Task: estimate the r2SCAN result for CaAuGa2Al (Imm2).
Answer: absorptive part of the interband relative permittivity at 0.5 eV 24, absorptive part of the interband relative permittivity at 0.75 eV 13, absorptive part of the interband relative permittivity at 1 eV 13, absorptive part of the interband relative permittivity at 1.25 eV 15, absorptive part of the interband relative permittivity at 1.5 eV 18 and absorptive part of the interband relative permittivity at 2 eV 30

Q: What does r2SCAN give for DyRuAsO (P4/nmm)?
A: The absorptive part of the interband relative permittivity at 3 eV is 10 and the absorptive part of the interband relative permittivity at 5 eV is 5.3.

Q: What does r2SCAN give for Sr4Sn5Ge2 (P2/m)?
A: The absorptive part of the interband relative permittivity at 3 eV is 11 and the absorptive part of the interband relative permittivity at 5 eV is 5.6.

Q: What does r2SCAN give for CaZn2Ga2 (I4/mmm)?
A: The absorptive part of the interband relative permittivity at 0.5 eV is 22, the absorptive part of the interband relative permittivity at 0.75 eV is 18, the absorptive part of the interband relative permittivity at 1 eV is 15, the absorptive part of the interband relative permittivity at 1.25 eV is 10, the absorptive part of the interband relative permittivity at 1.5 eV is 11 and the absorptive part of the interband relative permittivity at 2 eV is 14.

Task: estimate the r2SCAN+U result for Ni(O2)F (C2221).
Answer: absorptive part of the interband relative permittivity at 0.5 eV 17, absorptive part of the interband relative permittivity at 0.75 eV 18, absorptive part of the interband relative permittivity at 1 eV 12, absorptive part of the interband relative permittivity at 1.25 eV 7.5, absorptive part of the interband relative permittivity at 1.5 eV 2.6 and absorptive part of the interband relative permittivity at 2 eV 0.98

Task: estimate the r2SCAN result for Mo2GeB (P63/mmc).
Answer: absorptive part of the interband relative permittivity at 0.5 eV 30, absorptive part of the interband relative permittivity at 0.75 eV 19, absorptive part of the interband relative permittivity at 1 eV 15, absorptive part of the interband relative permittivity at 1.25 eV 21, absorptive part of the interband relative permittivity at 1.5 eV 23 and absorptive part of the interband relative permittivity at 2 eV 21

Q: What does r2SCAN give for Zr5Pb3Se (P63/mcm)?
A: The absorptive part of the interband relative permittivity at 0.5 eV is 56, the absorptive part of the interband relative permittivity at 0.75 eV is 49, the absorptive part of the interband relative permittivity at 1 eV is 29, the absorptive part of the interband relative permittivity at 1.25 eV is 23, the absorptive part of the interband relative permittivity at 1.5 eV is 20 and the absorptive part of the interband relative permittivity at 2 eV is 17.

Task: estimate the r2SCAN result for SrYPt2Ga2 (P-3m1).
Answer: absorptive part of the interband relative permittivity at 3 eV 8.4 and absorptive part of the interband relative permittivity at 5 eV 6.3

Q: What does r2SCAN give for Chevrel-phase SmMo6Se8?
A: The absorptive part of the interband relative permittivity at 0.5 eV is 7.9, the absorptive part of the interband relative permittivity at 0.75 eV is 4.0, the absorptive part of the interband relative permittivity at 1 eV is 2.4, the absorptive part of the interband relative permittivity at 1.25 eV is 3.8, the absorptive part of the interband relative permittivity at 1.5 eV is 4.7 and the absorptive part of the interband relative permittivity at 2 eV is 12.

Task: estimate the r2SCAN result for Sr2MgAl3Ge4 (P-4m2).
Answer: absorptive part of the interband relative permittivity at 3 eV 21 and absorptive part of the interband relative permittivity at 5 eV 5.9

Q: What does r2SCAN give for Sr2InSn6 (Immm)?
A: The absorptive part of the interband relative permittivity at 3 eV is 17 and the absorptive part of the interband relative permittivity at 5 eV is 4.2.

Q: What does r2SCAN give for CaAlSi (I41md)?
A: The absorptive part of the interband relative permittivity at 0.5 eV is 17, the absorptive part of the interband relative permittivity at 0.75 eV is 9.7, the absorptive part of the interband relative permittivity at 1 eV is 9.1, the absorptive part of the interband relative permittivity at 1.25 eV is 13, the absorptive part of the interband relative permittivity at 1.5 eV is 13 and the absorptive part of the interband relative permittivity at 2 eV is 12.

Task: estimate the r2SCAN result for Sr2InSn (P4/mmm).
Answer: absorptive part of the interband relative permittivity at 3 eV 7.7 and absorptive part of the interband relative permittivity at 5 eV 3.9

Task: estimate the r2SCAN result for Pd5Zn2In (I4/mmm).
Answer: absorptive part of the interband relative permittivity at 0.5 eV 56, absorptive part of the interband relative permittivity at 0.75 eV 35, absorptive part of the interband relative permittivity at 1 eV 28, absorptive part of the interband relative permittivity at 1.25 eV 25, absorptive part of the interband relative permittivity at 1.5 eV 27 and absorptive part of the interband relative permittivity at 2 eV 19

Task: estimate the r2SCAN result for Y4Ga2N (I4/mmm).
Answer: absorptive part of the interband relative permittivity at 0.5 eV 5.9, absorptive part of the interband relative permittivity at 0.75 eV 17, absorptive part of the interband relative permittivity at 1 eV 25, absorptive part of the interband relative permittivity at 1.25 eV 32, absorptive part of the interband relative permittivity at 1.5 eV 25 and absorptive part of the interband relative permittivity at 2 eV 12

Q: What does r2SCAN give for Pd3AgAu2 (Cmmm)?
A: The absorptive part of the interband relative permittivity at 3 eV is 11 and the absorptive part of the interband relative permittivity at 5 eV is 4.9.